r2SCAN + SOC gives BaYAgSe₂S in Cmcm, No. 63 a undoped Seebeck coefficient with scattering by density of states (900 K) of -465 μV/K. r2SCAN + SOC predicts that AgZn₂GaSe₄ in I-42m, No. 121 has a undoped Seebeck coefficient with scattering by density of states (900 K) of -648 μV/K. HSE06 + SOC gives BaAg₂SnSe₂S₂ in C2, No. 5 a undoped Seebeck coefficient with scattering by density of states (600 K) of -442 μV/K and a undoped Seebeck coefficient with scattering by density of states (900 K) of -274 μV/K. r2SCAN + SOC gives Zr2Be17 in R-3m (remark: The undoped crystal's own electrons and holes change the coefficient by 10 μV/K or more up to 10²¹ per cm³ at 300 K, up to 10²¹ at 600 K and up to 10²¹ at 900 K, and the second set's often at heavier doping and lower temperature too. Those values hang on the overlap, and on giving electrons and holes the same relaxation time) a undoped Seebeck coefficient with scattering by density of states (300 K) of 0 μV/K, a undoped Seebeck coefficient with scattering by density of states (600 K) of 5 μV/K and a undoped Seebeck coefficient with scattering by density of states (900 K) of 5 μV/K.